Calculated properties

At the r²SCAN level, SnIrLa (space group Pnma) shows a mean Bader charge on lanthanum atoms of 1.45 e, a mean Bader charge on iridium atoms of -1.61 e and a mean Bader charge on tin atoms of 0.15 e.